DFT results

We ran r²SCAN+rVV10 on Ge28Te23Se49 glass (remark: a learned potential made the glass) and found that its harmonic vibrational heat capacity per unit mass at 100 K is 0.199 J g⁻¹ K⁻¹, its harmonic vibrational heat capacity per unit mass at 150 K is 0.236 J g⁻¹ K⁻¹, its harmonic vibrational heat capacity per unit mass at 200 K is 0.253 J g⁻¹ K⁻¹, its harmonic vibrational heat capacity per unit mass at 250 K is 0.263 J g⁻¹ K⁻¹, its harmonic vibrational heat capacity per unit mass at 300 K is 0.268 J g⁻¹ K⁻¹ and its harmonic vibrational heat capacity per unit mass at 400 K is 0.274 J g⁻¹ K⁻¹.

When 84.4HfO2·9.2Lu2O3·6.4Al2O3 glass is calculated with r²SCAN+rVV10 (remark: a learned potential made the glass), the harmonic vibrational heat capacity per unit mass at 500 K is 0.334 J g⁻¹ K⁻¹ and the harmonic vibrational heat capacity per unit mass at 600 K is 0.345 J g⁻¹ K⁻¹.

When Si0.74Mg0.18La0.08O1.145N0.423 glass is calculated with r²SCAN+rVV10 (remark: a learned potential made the glass), the harmonic vibrational heat capacity per unit mass at 100 K is 0.220 J g⁻¹ K⁻¹, the harmonic vibrational heat capacity per unit mass at 150 K is 0.358 J g⁻¹ K⁻¹, the harmonic vibrational heat capacity per unit mass at 200 K is 0.475 J g⁻¹ K⁻¹, the harmonic vibrational heat capacity per unit mass at 250 K is 0.573 J g⁻¹ K⁻¹, the harmonic vibrational heat capacity per unit mass at 300 K is 0.653 J g⁻¹ K⁻¹ and the harmonic vibrational heat capacity per unit mass at 400 K is 0.772 J g⁻¹ K⁻¹.

When Fe60Y19Si7B14 glass is calculated with DFT (r2SCAN) (remark: a learned potential made the glass), the harmonic vibrational heat capacity per unit mass at 100 K is 0.241 J g⁻¹ K⁻¹, the harmonic vibrational heat capacity per unit mass at 150 K is 0.323 J g⁻¹ K⁻¹, the harmonic vibrational heat capacity per unit mass at 200 K is 0.369 J g⁻¹ K⁻¹, the harmonic vibrational heat capacity per unit mass at 250 K is 0.397 J g⁻¹ K⁻¹, the harmonic vibrational heat capacity per unit mass at 300 K is 0.414 J g⁻¹ K⁻¹ and the harmonic vibrational heat capacity per unit mass at 400 K is 0.435 J g⁻¹ K⁻¹.